Simulation summary

O5 Ru1 Sr3 (space group C2/c) | r2SCAN meta-GGA | magnetization M 0.00 Bohr magnetons per atom
CaGdO(BO3) (space group Pnma) | r2SCAN meta-GGA | calculated band gap 4.65 eV
ScSi on diamond(111) | r2SCAN meta-GGA | interface energy per unit area 3.22 J/m²
Cu1 Nb1 Ni1 Rh1 (space group I$\bar{4}$m2) | r2SCAN meta-GGA | N(E$_{F}$) 0.47 per eV per atom
Au1 Ge1 P1 (001) surface (space group C2), top layer Ge, then Au | r2SCAN meta-GGA | surface formation energy 1.33 J/m²
Yb5Pt3 (space group P63/mcm) | r2SCAN meta-GGA | B$_{0}$ 68 GPa
Al4 C1 N2 O1 (space group I$\bar{4}$2m) | r2SCAN shifted to the HSE06 gap | direct absorption onset at α = 1 μm⁻¹ 4.22 eV | calculated optical absorption onset relative to E$_{g}$ 1.20 eV | direct absorption onset at α = 10 μm⁻¹ 4.68 eV | α at 589 nm (direct transitions only) 0.00 per μm | photovoltaic efficiency limit of a 0.5 μm film from direct optical transitions 0.0 %
F5 Ga1 Mg1 (space group C222$_{1}$) | r2SCAN meta-GGA | DOS effective mass m$_{d}$* of the conduction band 0.57 m_0 | effective conduction band density of states (300 K) 1.1e+19 cm^-3 | energy separation between the two lowest conduction bands 2.78 eV | hole effective mass m$_{h}$* 14 m_0 | effective hole mass for density of states calculations 18 m_0 | effective density of states in the valence band at 300 K 1.8e+21 cm^-3
Cmcm YGe3(010) on Pm-3m CuAu3(100) | r2SCAN+rVV10 | work of separation 2.63 J/m² | shortest nearest-neighbor distance across the interface 2.52 angstrom | work function difference (film minus the substrate) 0.0280 eV
Sn0.111Hf0.889Se2 (space group P-3m1), random alloy | HSE06 hybrid DFT | calculated E$_{gap}$ with SO coupling 0.81 eV
Mn1 Ni1 Rh14 (space group P4/mmm) | r2SCAN meta-GGA | ρλ product along the least favorable axis 8.58 ×10⁻¹⁶ Ω m² | spin polarization P of the electric current -25 %
Ca2 Ga1 Si1 (space group Amm2) | r2SCAN meta-GGA (remark: metallic, and in good metals electrons carry most of the heat) | κ$_{e}$ (Wiedemann–Franz, 300 K) 20 W m⁻¹ K⁻¹ | B/G 1.26 | longitudinal wave velocity 5.85 km/s | speed of sound (transverse waves) 3.63 km/s | average sound velocity 4.00 km/s | θ$_{Debye}$ 408 K | κ$_{min}$ 0.85 W m⁻¹ K⁻¹
Cu4 Sc3 Si2 Sn2 (space group Immm) | r2SCAN meta-GGA | colour parameter L* 76 | a* value 1 | CIELAB b* -2 | chroma in the CIE L*a*b* colour space 2
Mn4 Ti5 W1 (space group P4/mmm), under 4 GPa | optB86b-vdW | electronic DOS in a window of about ±0.2 eV centered on the Fermi energy 1.126 states/eV per atom
AgZrZn2 (space group Amm2) | PET-OMAD-S (machine-learned potential) | E$_{form}$ -0.16 eV per atom
InSe(0001) (R3m) covered by Ag$_{3}$Sn(100) (Pmmn) | r2SCAN+rVV10 (remark: this method failed a lab check: work of separation) | work of separation 0.39 J/m²
S8 Sb3 Ti1 Tl3 (space group R$\bar{3}$m) | r2SCAN+rVV10 | ⟨q$_{Bader}$⟩(Tl) 0.63 e | ⟨q$_{Bader}$⟩(Ti) 1.84 e | ⟨q$_{Bader}$⟩(Sb) 1.32 e | ⟨q$_{Bader}$⟩(S) -0.96 e
a-As$_{16}$Ge$_{14}$Se$_{70}$ | r2SCAN+rVV10 (remark: a learned potential made the glass; this method failed its lab check; its conductivities tend to be low) | κ$_{AF}$(600 K) 0.144 W m⁻¹ K⁻¹
C2 Cu1 Rb1 (space group P4$_{2}$/mmc), Ba incorporated on the Rb sublattice (Ba$_{\mathrm{Rb}}$), site fraction 1/8 | DFT (PBEsol) | substitution energy E$_{sub}$ -0.86 eV
Li2AgZnF8 (space group Cmmm) | r2SCAN meta-GGA | colour parameter L* 44 | a* value 3 | CIELAB b* 7 | chroma in the CIE L*a*b* colour space 7
Hf2Zn (space group I4/mmm) | r2SCAN meta-GGA | phonon contribution to the Helmholtz free energy (T = 50 K) 22 meV atom⁻¹ | phonon contribution to the Helmholtz free energy (T = 100 K) 16 meV atom⁻¹ | phonon contribution to the Helmholtz free energy (T = 200 K) -8 meV atom⁻¹ | phonon contribution to the Helmholtz free energy (T = 298 K) -45 meV atom⁻¹ | phonon contribution to the Helmholtz free energy (T = 600 K) -200 meV atom⁻¹ | phonon contribution to the Helmholtz free energy (T = 1000 K) -466 meV atom⁻¹
C (space group Fd$\bar{3}$m), complex formed by a substitutional As impurity and a native C interstitial (As$_{\mathrm{C}}$–C$_{\mathrm{i}}$) | HSE06 hybrid DFT (remark: shallow levels aren't counted) | highest stable charge state 2 e | most negative thermodynamically stable charge state -1 e
Al4 Ta1 (space group I4/m) | r2SCAN meta-GGA | interband part of Im ε(ω) at a photon energy of 0.5 eV 43 | interband part of Im ε(ω) at a photon energy of 0.75 eV 19 | interband part of Im ε(ω) at a photon energy of 1 eV 15 | interband part of Im ε(ω) at a photon energy of 1.25 eV 18 | interband part of Im ε(ω) at a photon energy of 1.5 eV 18 | interband part of Im ε(ω) at a photon energy of 2 eV 31
YZn2Ga3 (space group P-1) | r2SCAN meta-GGA | partial DOS of Y 4d states at E$_{F}$ per eV and Y atom 0.46 | partial DOS of Zn 3d states at E$_{F}$ per eV and Zn atom 0.010 | partial DOS of Ga 4s states at E$_{F}$ per eV and Ga atom 0.032 | partial DOS of Ga 4p states at E$_{F}$ per eV and Ga atom 0.27
Cl6 Na1 W1 (space group C2/c) | r2SCAN+U+rVV10 | energy above hull (E$_{hull}$) 17 meV atom⁻¹ | density ρ 3.43 g cm⁻³
Ag8 Au1 Ca3 (space group R3m) | r2SCAN meta-GGA | colour parameter L* 88 | a* value -1 | CIELAB b* 11 | chroma in the CIE L*a*b* colour space 11
Cd2 Mg1 S1 Se2 (space group Cmc2$_{1}$) | r2SCAN meta-GGA | calculated band gap 2.02 eV
S8 Tm6 Y1 (space group Fm$\bar{3}$m) | anisotropic Eliashberg theory in r2SCAN | superconducting transition temperature from anisotropic Eliashberg theory with the r2SCAN functional 0.4 K
Li4Yb3Ge2N6 (space group C2/m) | r2SCAN meta-GGA | volume-normalised absorption cross-section of a small spherical particle in water over 400–700 nm 6.9 μm²/μm³ | volume-normalised absorption cross-section of a small spherical particle in water over 700–1350 nm 7.6 μm²/μm³
Cr3 V1 W4 (space group P4/mmm) | r2SCAN meta-GGA | mean imaginary dielectric constant ε₂ due to interband transitions at wavelengths of 800 to 2500 nm 43
Cs2 O6 Os1 Sr1 (space group Fm$\bar{3}$m) | HSE06 hybrid DFT | calculated lowest direct band-gap energy E$_{dir}$ 2.395 eV
In2 S2 Se3 (space group Cm) | HSE06 hybrid DFT | B$_{0}$ 19 GPa